First-principles data

1. Ti3TaIn2 (space group P4/mmm, No. 123): r²SCAN DOS at EF with SOC 0.45 per eV per atom
2. BaW2P2 (space group I4/mmm, No. 139): r²SCAN DOS at EF with SOC 0.38 per eV per atom
3. Pd9CuSn2 (space group P4/mmm, No. 123): r²SCAN DOS at EF with SOC 0.80 per eV per atom
4. La4PdAgAu2 (space group R-3m, No. 166): r²SCAN DOS at EF with SOC 0.84 per eV per atom
5. Mg5InSn4 (space group P4/mmm, No. 123): r²SCAN DOS at EF with SOC 0.42 per eV per atom
6. Hf2NbAl (space group P4/mmm, No. 123): r²SCAN DOS at EF with SOC 0.73 per eV per atom, atomisation energy per atom including spin-orbit effects 5.72 eV/atom
7. Ca3Zn2Sb4 (space group C2/m, No. 12): r²SCAN+rVV10 DOS at EF with SOC 0.41 per eV per atom
8. Ru2Zn3Sn2 (space group Pnma, No. 62): r²SCAN DOS at EF with SOC 0.27 per eV per atom
9. VTeSe (space group C2/m): r²SCAN+rVV10 DOS at EF with SOC 0.42 per eV per atom
10. Pd3PtAu4 (space group I4/mmm, No. 139): r²SCAN DOS at EF with SOC 0.59 per eV per atom
11. V2FeRuSb2 (space group Pm, No. 6): r²SCAN DOS at EF with SOC 0.07 per eV per atom
12. V6AuSn (space group Pm-3, No. 200): r²SCAN DOS at EF with SOC 1.06 per eV per atom
13. La2SnSi2 (space group Cmmm, No. 65): r²SCAN DOS at EF with SOC 0.56 per eV per atom
14. V6IrAs (space group Pm-3): r²SCAN DOS at EF with SOC 0.99 per eV per atom
15. Hf2CoNi6 (space group C2/m, No. 12): r²SCAN DOS at EF with SOC 0.79 per eV per atom, atomisation energy per atom including spin-orbit effects 5.28 eV/atom
16. Sr3Th2PaP6 (space group C2/m, No. 12): r²SCAN+rVV10 DOS at EF with SOC 0.46 per eV per atom
17. CoIrCl6 (space group P1): r²SCAN+U+rVV10 DOS at EF with SOC 0.34 per eV per atom
18. Ho3Rh9Sn3Si2 (space group P-62m, No. 189): r²SCAN DOS at EF with SOC 0.18 per eV per atom
19. Zr2AuZn (space group P4/mmm, No. 123): r²SCAN DOS at EF with SOC 0.88 per eV per atom
20. Mg5Pt4Au (space group P4/mmm, No. 123): r²SCAN DOS at EF with SOC 0.22 per eV per atom
21. WFe5 (space group P4/mmm): r²SCAN DOS at EF with SOC 0.66 per eV per atom, atomisation energy per atom including spin-orbit effects 5.03 eV/atom